Calculated properties

K2BaYF8 (I-4m2) was studied in HSE06, where its max abs(m) in F atomic spheres equals 0.13 μB.
Interstitial H in HfTi3O8 (P-1) was studied in r2SCAN with HSE06 band edges, where its (+1/0) CTL above the VBM equals 3.55 eV and its (+1/0) CTL below the CBM equals 0.51 eV.
BeZnS2 (R3m) was studied in r2SCAN (remark: signs depend on the cell's orientation), where its piezoelectric stress coefficient e15 equals 0.04 C/m², its piezoelectric stress coefficient e22 equals 0.10 C/m², its piezoelectric stress coefficient e31 equals -0.02 C/m² and its piezoelectric stress coefficient e33 equals 0.02 C/m².
Ti3C2Bi (P63/mmc) was studied in r2SCAN, where its ε′(633 nm) equals -0.91 and its dielectric loss factor ε″ at 633 nm wavelength equals 14.
CsB3O5 (cesium triborate) (P2_12_12_1) (at the r2SCAN geometry) was studied in mBJ, where its calculated minimum direct band gap equals 8.34 eV. Experiment gives it an optical gap of 7.42 eV (absorption edge).
CaLi2Si (F-43m) was studied in PBEsol (remark: without LO-TO splitting), where its highest-frequency Γ mode without LO–TO splitting equals 324 cm^-1.
CrIn2CaF6 (Pmmn) was studied in r2SCAN+U shifted to the HSE06 gap, where its photon energy hν at the 1 per micron onset of direct absorption equals 3.43 eV, its calculated onset energy in excess of the band gap E_g equals 0.33 eV, its photon energy hν at the 10 per micron onset of direct absorption equals 4.83 eV, its direct absorption coefficient at 589 nm equals 0.00 per μm and its η_max of an ideal 0.5 μm thick solar cell (direct transitions only) equals 1.6 %.
Within MS2, YbI2 (ytterbium(II) iodide) (Pnnm) (remark: 4f levels left out) is found to have a calculated minimum direct band gap of 3.917 eV.
A (10-10) film of MgYAl (about 9 Å thick) was studied in r2SCAN, where its electron work function equals 3.57 eV.
Within r2SCAN, the InLa2(11-23) surface (P-6m2) is found to have an electron work function of 3.02 eV.
Within r2SCAN with HSE06 band edges, interstitial Tb in Cu3Tb3Sb4 (I-43d) (remark: 4f levels left out) is found to have a (+3/+2) CTL above the VBM of 0.43 eV and a (+3/+2) CTL below the CBM of 0.15 eV.
Holes trapped by the film itself in amorphous Ge2As3Se5 (mean over sites) was studied in HSE06 (remark: this method missed its lab check; a learned potential made the glass), where its (+2/+1) CTL above the VBM equals 0.46 eV, its (+2/+1) CTL below the CBM equals 1.25 eV, its (+1/0) CTL above the VBM equals 0.22 eV, its (+1/0) CTL below the CBM equals 1.48 eV, its (+2/0) CTL above the VBM equals 0.34 eV and its (+2/0) CTL below the CBM equals 1.37 eV.